LuTi2Al4 (I4/mmm, No. 139) / r2SCAN / unit cell volume (Z = 2) 249.9 Å³ / volume per atom 17.85 Å³
monoclinic BaBiO3 (C2/m, No. 12) / PBEsol / unit cell volume (Z = 4) 330.1 Å³ / volume per atom 16.50 Å³
Ge / LDA / unit cell volume (8 atoms) 177.8 Å³
Cs2KCoF6 (Fm-3m) / r2SCAN / unit cell volume 698.4 Å³ / number of formula units Z 4 / volume per atom 17.46 Å³
K2CuCrS4 (Fddd, No. 70) / r2SCAN+rVV10 / unit cell volume (64 atoms) 1507 Å³ / volume per atom 23.55 Å³
Cr(AsF6)F2 (C2/c, No. 15) / r2SCAN+U+rVV10 / unit cell volume (Z = 4) 621.6 Å³
Rh2FeSn (I4/mmm) / r2SCAN / unit cell volume (8 atoms) 119.4 Å³ / volume per atom 14.93 Å³
Ag3Au3Sn2 (P-6m2, No. 187) / PBEsol / unit cell volume 146.6 Å³ / number of formula units Z 1 / volume per atom 18.32 Å³
Pd (Fm-3m) / MEAM (force field) / unit cell volume 58.82 Å³ / number of atoms in the cell 4
Ba2CaMn3O6 (Fmmm, No. 69) / PBE+U / unit cell volume 1580 Å³ / number of atoms in the cell 96
matlockite-type PbIF / PBE / unit cell volume 183.4 Å³ / number of formula units Z 2
Cd3SeS2 (Cmc21, No. 36) / r2SCAN / unit cell volume 636.0 Å³ / number of atoms in the cell 24
MgHg2ZnS4 (R3m) / r2SCAN / unit cell volume (hexagonal axes) 563.0 Å³ / number of formula units Z 3 / volume per atom 23.46 Å³
B1 LaS / WC / unit cell volume 196.6 Å³ / number of atoms in the cell 8
Bi4Si3O11(O2) (C2, No. 5) / HSE06 / unit cell volume (Z = 4) 1165 Å³ / volume per atom 14.56 Å³
SnO2 (I4/m, No. 87) / PBEsol / unit cell volume (24 atoms) 364.8 Å³
Sb4SeTe5 (C2/m, No. 12) / PET-OMat-S+D3(BJ) (machine-learned potential) / unit cell volume 616.5 Å³ / number of formula units Z 2 / volume per atom 30.82 Å³
GaSBr (Pmn21) / HSE06+D3 / unit cell volume (Z = 2) 159.5 Å³
Rh5Cu (Cm, No. 8) / r2SCAN / unit cell volume (Z = 2) 162.2 Å³
ZrTi3Au4Al4 (C2/m, No. 12) / r2SCAN / unit cell volume (24 atoms) 402.4 Å³ / volume per atom 16.77 Å³
Mg3Y3CuZn2 (P-62m, No. 189) / r2SCAN / unit cell volume (Z = 1) 200.1 Å³ / volume per atom 22.24 Å³
CrGaF6 (P3, No. 143) / r2SCAN / unit cell volume (Z = 3) 277.3 Å³
BaSr3Si6 (Amm2, No. 38) / PBEsol / unit cell volume 490.7 Å³ / number of atoms in the cell 20
cubic SnTiO3 (Pm-3m) / MACE-MPA-0 (machine-learned potential) / unit cell volume (5 atoms) 61.33 Å³ / volume per atom 12.27 Å³
LaY2Ir9 (R-3m) / r2SCAN / unit cell volume (hexagonal axes, Z = 3) 642.2 Å³
cubic perovskite KPbBr3 / revPBE+D3(BJ) / unit cell volume 205.9 Å³ / number of atoms in the cell 5
Rb2Ca2H4ClF (I4/mmm) / rVV10 / unit cell volume 402.0 Å³ / number of atoms in the cell 20
Hf2TiN3 (I4/mmm) / r2SCAN / unit cell volume (12 atoms) 132.4 Å³
GePbC2 (P-6m2, No. 187) / LDA / unit cell volume 67.59 Å³ / number of formula units Z 1 / volume per atom 16.90 Å³
ZrRuN2 (R-3m, No. 166) / PBE / unit cell volume (hexagonal axes) 127.6 Å³ / number of formula units Z 3
K3Tl(SeO4)2 (P-3m1) / r2SCAN / unit cell volume 255.9 Å³ / number of formula units Z 1 / volume per atom 18.28 Å³
W4Mo3 (I4/mmm, No. 139) / r2SCAN / unit cell volume 221.3 Å³ / number of formula units Z 2